At the r2SCAN meta-GGA level, the (102) face of tetragonal ZnLaSbO (P4/nmm) (top layer ZnO, then Sb) shows a surface formation energy of 0.55 J m⁻².

At the HISS level, FeCo2Ir2ZnGa2 (P4mm) shows a N(E) within ~0.2 eV of EF of 0.290 states/eV per atom, a spin polarisation in the vicinity of the Fermi level of -40.74 % and a highest spin magnetic moment among all atomic sites of 3.452 Bohr magnetons.

At the r²SCAN+rVV10 level, P4/nmm CuMnAs(001) on F-43m LiAlGe(100) shows a closest atomic contact across the interface of 2.36 Å and an interface dipole (ID) of 0.775 eV.

According to r²SCAN + SOC, Na2WTe4O12 (C2/c) has a valence-band spin splitting of 0.00 meV, a linear spin-splitting coefficient for holes of 0.00 eV Å, a conduction-band spin splitting of 0.00 meV and a conduction band spin splitting parameter αc of 0.00 eV Å.

According to r²SCAN+U, monoclinic MoCr₃Rb₂F₁₂ (C2/m) has a principal component of the electric field gradient at the rubidium site of -4.20 ×10²¹ V/m², an asymmetry parameter of the electric field gradient at Rb of 0.37, a Rb quadrupolar coupling magnitude of 13.5 MHz, a highest Rb NQR frequency of 6.93 MHz, a principal component of the electric field gradient at the molybdenum site of -8.33 ×10²¹ V/m² and an asymmetry parameter of the electric field gradient at Mo of 0.71.

At the r²SCAN+U level, K2CoPt2O6 (C2/m) shows a μ0M of 0.23 T.

According to r2SCAN meta-GGA, L21 GaTiFe₂ has a mean atoms-in-molecules (AIM) charge on Fe of -0.41 e, a mean atoms-in-molecules (AIM) charge on Ti of 1.19 e and a mean atoms-in-molecules (AIM) charge on Ga of -0.37 e.

According to PBEsol+DMFT, monoclinic Ni₃S (C2/m) (at p = 10 GPa) has a largest long-lived d-shell local moment in the paramagnetic state of 0.160 Bohr magnetons, a max. instantaneous d moment of 1.020 Bohr magnetons and a mass enhancement factor of 1.624.

According to r²SCAN + SOC, ScVCu4Zn2 (P4/mmm) has an orbital magnetic moment of vanadium with spins along c of -0.016 Bohr magnetons.

At the BEEF-vdW level, monoclinic Sb₄O₂S₂TeSe (Cm) shows a cell volume per atom of 26.4 Å³/atom.

At the r²SCAN + SOC level, LuBiO4 (P2/c) (remark: The undoped crystal's own electrons and holes change the coefficient by 10 μV/K or more up to 10¹⁹ per cm³ at 900 K, and the second set's often at heavier doping and lower temperature too. Those values, of which some even have their sign reversed, hang on the gap, and on giving electrons and holes the same relaxation time. r2SCAN usually makes a gap too narrow. HSE06 gives these bands a gap of 2.06 eV) shows a S (undoped, highest-σ direction, 600 K) of -678 μV K⁻¹, a S (undoped, highest-σ direction, 900 K) of -461 μV K⁻¹, a thermopower S at 600 K (undoped, direction of second-highest electrical conductivity) of -546 μV K⁻¹, a thermopower S at 900 K (undoped, direction of second-highest electrical conductivity) of -383 μV K⁻¹, a 600 K undoped thermopower along the axis of third-highest σ of -671 μV K⁻¹ and a 900 K undoped thermopower along the axis of third-highest σ of -448 μV K⁻¹.

At the r²SCAN with HSE06 band edges level, Cuᵢ in wurtzite BeTe (P6₃mc) shows a 300 K emission peak width (FWHM) for capture of a VBM hole by the 0 charge state of 0.26 eV.